Computed values

| Formula | Space group | Case | Theory | Theoretical energy gap [eV] |
|---|---|---|---|---|
| ZnBeS2 | P3m1 | [0001] axis strained uniaxially by +1% | HSE06@PBE | 4.17 |
| TiAs2O7 | C2 | - | hybrid DFT (HSE06) | 4.71 |